First-principles data

Crystal  Space group  Case  Method  Remark  E<sub>f</sub> [eV]
PdAgF<sub>6</sub>  No. 2  neutral fluorine vacancy defect, 2i, frac. coords. 0.16 0.95 0.36, μ_F at the F-rich limit  r2SCAN meta-GGA  -  2.17
Mo<sub>3</sub>Zr<sub>3</sub>N<sub>4</sub>  No. 155  neutral nitrogen vacancy defect (site 2 of 2), relative to the pure elements, supercell of 40 atoms  MACE-MPA-0 (machine-learned potential)  -  2.53
SnGeSi<sub>4</sub>N<sub>8</sub>  No. 6  neutral germanium-on-silicon antisite (site 1 of 4), relative to the pure elements, supercell of 28 atoms  r2SCAN meta-GGA  -  2.34
V<sub>2</sub>Mo<sub>2</sub>S<sub>5</sub>Se<sub>3</sub>  No. 6  neutral selenium-on-molybdenum antisite (next to 6 S), relative to the pure elements, supercell of 24 atoms  r²SCAN+rVV10  doubtful: it includes the strain energy of another functional's geometry  5.21